Q: What does r²SCAN give for alpha-BiB3O6 (C2)?
A: The unit cell volume (Z = 2) is 227.4 Å³.

Task: estimate the r²SCAN result for monoclinic Fe₃NiAs₈ (P2/m).
Answer: unit-cell volume (12 atoms) 186.5 Å³

Task: estimate the vdW-DF-cx result for tetragonal Cs₂HfCl₅I (I4mm).
Answer: unit cell volume (Z = 2) 602.5 Å³ and volume per atom 33.47 Å³

Q: What does PBE+U give for orthorhombic Na₂FeGaF₇ (Imma)?
A: The unit cell volume is 590.5 Å³, the number of atoms in the cell is 44 and the volume per atom is 13.42 Å³.